{"formula": "Dy2Se2Te", "sg": "Immm, orthorhombic", "xc": "r2SCAN+rVV10", "cell volume V [Å³]": 314.8, "number of formula units Z": 2}
{"formula": "Ca2In3Pt2", "sg": "C2/m, monoclinic", "xc": "r2SCAN meta-GGA", "cell volume V (Z = 2) [Å³]": 318.2}
{"formula": "Al5As3InP3", "sg": "Cm, monoclinic", "xc": "MACE-MPA-0 (machine-learned potential)", "cell volume V [Å³]": 547.3, "number of atoms in the cell": 24, "volume per atom [Å³]": 22.81}
{"formula": "AuZn3", "sg": "Pm-3m, cubic", "xc": "PET-OMat-S (machine-learned potential)", "cell volume V (4 atoms) [Å³]": 62.12}
{"formula": "BaMgN3Ta", "sg": "Imm2, orthorhombic", "xc": "r2SCAN meta-GGA", "cell volume V (12 atoms) [Å³]": 174.0}
{"formula": "wurtzite zinc telluride", "sg": "P6_3mc, hexagonal", "xc": "PET-OMAD-S (machine-learned potential)", "cell volume V [Å³]": 112.1, "number of atoms in the cell": 4}
{"formula": "WNi8", "sg": "I4/mmm", "xc": "r2SCAN meta-GGA", "cell volume V (Z = 2) [Å³]": 196.7}
{"formula": "Ba4BiOP", "sg": "I4mm, tetragonal", "xc": "vdW-DF-cx", "cell volume V (Z = 2) [Å³]": 479.0}
{"formula": "titanium nitride fluoride", "sg": "P4/nmm, tetragonal", "xc": "r2SCAN+D4", "cell volume V (Z = 2) [Å³]": 68.76}
{"formula": "YbPd2Si2", "sg": "I4/mmm", "xc": "r2SCAN meta-GGA", "cell volume V (10 atoms) [Å³]": 169.7}
{"formula": "thallium difluorophosphate", "sg": "P2_1/m, monoclinic", "xc": "rev-vdW-DF2", "cell volume V (Z = 2) [Å³]": 212.8}
{"formula": "PZT 50/50", "sg": "Cm, monoclinic", "xc": "r2SCAN meta-GGA", "cell volume V (20 atoms) [Å³]": 276.2}
{"formula": "Ni2RhTi3", "sg": "P2/m, monoclinic", "xc": "r2SCAN meta-GGA", "cell volume V (6 atoms) [Å³]": 82.86, "volume per atom [Å³]": 13.81}
{"formula": "GeLi2SSe2", "sg": "Cmc2_1, orthorhombic", "xc": "optB88-vdW", "cell volume V [Å³]": 552.6, "number of formula units Z": 4}
{"formula": "LiScPd2", "sg": "Fm-3m", "xc": "r2SCAN meta-GGA", "cell volume V (16 atoms) [Å³]": 251.4}
{"formula": "AgAuSn6", "sg": "R-3, rhombohedral", "xc": "r2SCAN meta-GGA", "cell volume V (hexagonal axes) [Å³]": 611.3, "number of atoms in the cell": 24, "volume per atom [Å³]": 25.47}
{"formula": "AgLi7O4", "sg": "P-43m, cubic", "xc": "PBE+D3(BJ)", "cell volume V (Z = 1) [Å³]": 110.3, "volume per atom [Å³]": 9.193}
{"formula": "NbNiMo4", "sg": "Cmmm", "xc": "HSE06 hybrid DFT", "cell volume V [Å³]": 181.4, "number of atoms in the cell": 12}
{"formula": "CoO6Sc2Zr", "sg": "Fm-3m, cubic", "xc": "DFT (PBE)", "cell volume V (40 atoms) [Å³]": 458.3, "volume per atom [Å³]": 11.46}
{"formula": "As2In3P", "sg": "P3m1, trigonal", "xc": "DFT (PBEsol)", "cell volume V (6 atoms) [Å³]": 163.6}
{"formula": "Cs3La3Se8Zr", "sg": "R-3m, rhombohedral", "xc": "r2SCAN+rVV10", "cell volume V (hexagonal axes, 45 atoms) [Å³]": 1632}
{"formula": "Sc4BiSb3S4", "sg": "I4mm", "xc": "OFR2", "cell volume V [Å³]": 538.4, "number of formula units Z": 2}
{"formula": "rock-salt manganese(II) oxide", "sg": "Fm-3m, cubic", "xc": "SCAN", "cell volume V [Å³]": 85.68, "number of atoms in the cell": 8}
{"formula": "thorium", "sg": "Fm-3m, cubic", "xc": "DFT-LDA", "cell volume V [Å³]": 119.8, "number of atoms in the cell": 4}
{"formula": "SSeSn2", "sg": "Pmc2_1, orthorhombic", "xc": "r2SCAN+rVV10", "cell volume V [Å³]": 207.6, "number of formula units Z": 2, "volume per atom [Å³]": 25.95}
{"formula": "BaMn5O6", "sg": "P31m, trigonal", "xc": "r2SCAN+U", "cell volume V (12 atoms) [Å³]": 176.8, "volume per atom [Å³]": 14.73}
{"formula": "GaInO3", "sg": "R3c, rhombohedral", "xc": "r2SCAN meta-GGA", "cell volume V (hexagonal axes, 30 atoms) [Å³]": 329.7}
{"formula": "Cl7FeTe", "sg": "P1, triclinic", "xc": "r2SCAN+U+rVV10", "cell volume V (Z = 2) [Å³]": 506.9}
{"formula": "Fe4KO8Rb", "sg": "R3, rhombohedral", "xc": "r2SCAN meta-GGA", "cell volume V (hexagonal axes, 42 atoms) [Å³]": 630.8}
{"formula": "B2Lu3Os7", "sg": "R-3m, rhombohedral", "xc": "DFT (PBE)", "cell volume V (hexagonal axes, Z = 3) [Å³]": 559.1}
{"formula": "CoRu5", "sg": "Amm2, orthorhombic", "xc": "r2SCAN meta-GGA", "remark": "doubtful", "cell volume V (12 atoms) [Å³]": 157.0}
{"formula": "CF2Sc2", "sg": "P-3m1, trigonal", "xc": "vdW-DF-cx", "cell volume V [Å³]": 63.35, "number of formula units Z": 1}